r2SCAN meta-GGA predicts that phosphorus on the oxygen site (P_O) (site 4 of 4) in Ta₂Zn₃O₈ (C2/c) (1 out of 16) has a substitution energy E_sub of 5.58 eV.

r2SCAN meta-GGA gives Pb substituting for Li (3-fold site) in Li2TiTeO6 (R3) (1 in 8) a substitution energy E_sub of 4.64 eV.

DFT-LDA predicts that bromine on the sulfur site (Br_S) in ordered CdS₀.₂₅Te₀.₇₅ (Pmm2) (1 out of 4) has a substitution energy E_sub of 0.68 eV.

SevenNet-l3i5 (machine-learned potential) gives Si substituting for Al in TiNi2Al (Fm-3m) (1 in 8) a substitution energy E_sub of -0.01 eV.

HSE06 hybrid DFT predicts that indium on the palladium site (In_Pd) (next to 8 Pd and 3 Te) in GaPd₈Te₂ (P-1) (1 out of 24) (remark: doubtful: it includes the strain energy of another functional's geometry) has a substitution energy E_sub of 0.14 eV.

vdW-DF3-opt1 predicts that thallium on the indium site (Tl_In) in InTi₄N₂S (P-6m2) (1 out of 4) (remark: doubtful: it includes the strain energy of another functional's geometry) has a substitution energy E_sub of 0.42 eV.

SOGGA gives niobium on the scandium site (Nb_Sc) (8-fold site) in Sc₅Si₃ (P6₃/mcm) (1 out of 30) (remark: doubtful: it includes the strain energy of another functional's geometry) a substitution energy E_sub of 0.32 eV.

AM05 gives mercury on the gallium site (Hg_Ga) in GaZn₂Hf₂ (P4/mbm) (1 out of 6) (remark: doubtful: it includes the strain energy of another functional's geometry) a substitution energy E_sub of 0.02 eV.

r²SCAN+SOC gives gold on the ruthenium site (Au_Ru) in RuTa₂ (P-3m1) (1 out of 12) (remark: doubtful: it includes the strain energy of another functional's geometry) a substitution energy E_sub of 1.81 eV.

DFT (PBEsol) gives iridium on the indium site (Ir_In) in TiAl3-type InPd₃ (I4/mmm) (1 out of 8) a substitution energy E_sub of 2.66 eV.

rev-vdW-DF2 predicts that arsenic on the selenium site (As_Se) (site 1 of 3) in W₃TaS₂Se₆ (P-6m2) (1 out of 18) (remark: doubtful: it includes the strain energy of another functional's geometry) has a substitution energy E_sub of 1.66 eV.

DFT (PBEsol) predicts that gold on the magnesium site (Au_Mg) (next to 4 Ag and 2 Mg) in Ag₂Mg₃Sr₂ (C2/m) (1 out of 12) has a substitution energy E_sub of -0.64 eV.

r2SCAN meta-GGA gives vanadium on the titanium site in CuTiZr (P4/nmm) (1 out of 8) a substitution energy E_sub of 0.57 eV.

r2SCAN meta-GGA predicts that silicon on the aluminum site (Si_Al) (next to 4 As) in Al₄Ga₂N₃As₃ (P3m1) (1 out of 12) has a substitution energy E_sub of 1.11 eV.

PET-MAD-S 1.6 (machine-learned potential) gives silver on the titanium site (Ag_Ti) in TiSi₂ (P3₂12) (1 out of 9) a substitution energy E_sub of 3.65 eV.

HSE06 hybrid DFT gives antimony on the selenium site (Sb_Se) in Ir₂ZnSe₄ (I4₁/amd) (1 out of 16) (remark: doubtful: it includes the strain energy of another functional's geometry) a substitution energy E_sub of 1.63 eV.

r2SCAN meta-GGA gives nitrogen on the oxygen site (N_O) (3-fold site) in fergusonite TaGdO₄ (C2/c) (1 out of 16) (remark: doubtful: it includes the strain energy of another functional's geometry) a substitution energy E_sub of 5.40 eV.

r²SCAN+D3(BJ)-ATM predicts that tantalum on the niobium site (Ta_Nb) in NbSc₃O (R-3m) (1 out of 7) has a substitution energy E_sub of 0.27 eV.

GAM predicts that palladium on the copper site (Pd_Cu) in stannite HgCu₂SiTe₄ (I-42m) (1 out of 8) has a substitution energy E_sub of 0.08 eV.

r²SCAN+D3(BJ) gives Bi substituting for Se (site 1 of 4) in 6R-TaSe2 (R3m) (1 in 16) a substitution energy E_sub of 1.88 eV.

r²SCAN+D3(BJ) gives platinum on the tin site (Pt_Sn) in SnZrS₂Se₂ (C2/m) (1 out of 6) a substitution energy E_sub of 0.22 eV.

DFT (PBEsol) gives iron on the chromium site (Fe_Cr) in Cr₂Ba₃O₈ (R-3m) (1 out of 4) a substitution energy E_sub of 2.98 eV.

DFT (PBEsol) gives Ta substituting for Ti in Hf3TiC4 (C2/m) (1 in 6) a substitution energy E_sub of -0.21 eV.

SevenNet-0 (machine-learned potential) gives Y substituting for Ba (site 1 of 2) in 6H-BaRuO3 (P63/mmc) (1 in 6) a substitution energy E_sub of -1.11 eV.